| crystal | space group | method | result |
|---|---|---|---|
| IrRhHf$_2$As$_2$ | Pm, no. 6 | r2SCAN + SOC | valence-band spin splitting Δ$_v$ 18 meV; conduction band spin-splitting energy 0.00 meV |
| ytterbium(II) bromide | Pbca, no. 61 | r2SCAN + SOC | valence-band spin splitting Δ$_v$ 0.00 meV; valence-band linear Rashba/Dresselhaus spin-splitting coefficient 0.00 eV Å; conduction band spin-splitting energy 0.00 meV; conduction-band spin-splitting coefficient α 0.00 eV Å |
| C26H20B2Cl2N4O4 | P-1 | r2SCAN + SOC | valence-band spin splitting Δ$_v$ 0.00 meV; valence-band linear Rashba/Dresselhaus spin-splitting coefficient 0.00 eV Å; conduction band spin-splitting energy 0.00 meV; conduction-band spin-splitting coefficient α 0.00 eV Å |
| Mg$_3$K$_2$RbH$_9$ | R$\bar{3}$m, no. 166 | r2SCAN + SOC | valence-band spin splitting Δ$_v$ 0.00 meV; valence-band linear Rashba/Dresselhaus spin-splitting coefficient 0.00 eV Å; conduction band spin-splitting energy 0.00 meV; conduction-band spin-splitting coefficient α 0.00 eV Å |
| C8H17N3O4S2 | P21 | r2SCAN + SOC | valence-band spin splitting Δ$_v$ 0.00 meV; conduction band spin-splitting energy 0.00 meV |
| Ti$_2$ON$_2$ | P1, no. 1 | r2SCAN + SOC | valence-band spin splitting Δ$_v$ 0.00 meV; conduction band spin-splitting energy 0.00 meV |
| CuLiRb$_2$H$_4$ | Fddd, no. 70 | r2SCAN + SOC | valence-band spin splitting Δ$_v$ 0.00 meV; valence-band linear Rashba/Dresselhaus spin-splitting coefficient 0.00 eV Å; conduction band spin-splitting energy 0.00 meV; conduction-band spin-splitting coefficient α 0.00 eV Å |
| NaIF6 | R-3 | r2SCAN + SOC | valence-band spin splitting Δ$_v$ 0.00 meV; valence-band linear Rashba/Dresselhaus spin-splitting coefficient 0.00 eV Å; conduction band spin-splitting energy 0.00 meV; conduction-band spin-splitting coefficient α 0.00 eV Å |
| Zn$_2$CaP$_2$ | P$\bar{3}$m1, no. 164 | r2SCAN + SOC | valence-band spin splitting Δ$_v$ 0.00 meV; valence-band linear Rashba/Dresselhaus spin-splitting coefficient 0.00 eV Å; conduction band spin-splitting energy 0.00 meV; conduction-band spin-splitting coefficient α 0.00 eV Å |
| Ca3In2Si3O12 | Ia-3d | r2SCAN + SOC | valence-band spin splitting Δ$_v$ 0.00 meV; valence-band linear Rashba/Dresselhaus spin-splitting coefficient 0.00 eV Å; conduction band spin-splitting energy 0.00 meV; conduction-band spin-splitting coefficient α 0.00 eV Å |
| Cs$_4$PCl | R$\bar{3}$m, no. 166 | r2SCAN + SOC | valence-band spin splitting Δ$_v$ 0.00 meV; valence-band linear Rashba/Dresselhaus spin-splitting coefficient 0.00 eV Å; conduction band spin-splitting energy 0.00 meV; conduction-band spin-splitting coefficient α 0.00 eV Å |
| K$_2$CsAsS$_4$ | I$\bar{4}$2m, no. 121 | r2SCAN + SOC | valence-band spin splitting Δ$_v$ 0.00 meV; conduction band spin-splitting energy 0.00 meV |
| RbCs$_2$Sb$_2$Cl$_9$ | P$\bar{3}$m1, no. 164 | r2SCAN + SOC | valence-band spin splitting Δ$_v$ 0.00 meV; valence-band linear Rashba/Dresselhaus spin-splitting coefficient 0.00 eV Å; conduction band spin-splitting energy 0.00 meV; conduction-band spin-splitting coefficient α 0.00 eV Å |
| CdRb$_6$F$_8$ | Fm$\bar{3}$m, no. 225 | r2SCAN + SOC | valence-band spin splitting Δ$_v$ 0.00 meV; valence-band linear Rashba/Dresselhaus spin-splitting coefficient 0.00 eV Å; conduction band spin-splitting energy 0.00 meV; conduction-band spin-splitting coefficient α 0.00 eV Å |
| CuLi$_3$Na$_2$O$_4$ | C2/m, no. 12 | r2SCAN + SOC | valence-band spin splitting Δ$_v$ 0.00 meV; valence-band linear Rashba/Dresselhaus spin-splitting coefficient 0.00 eV Å; conduction band spin-splitting energy 0.00 meV; conduction-band spin-splitting coefficient α 0.00 eV Å |
| Bi$_2$TlRbCs$_2$ | Ibam, no. 72 | r2SCAN + SOC | valence-band spin splitting Δ$_v$ 0.00 meV; valence-band linear Rashba/Dresselhaus spin-splitting coefficient 0.00 eV Å; conduction band spin-splitting energy 0.00 meV; conduction-band spin-splitting coefficient α 0.00 eV Å |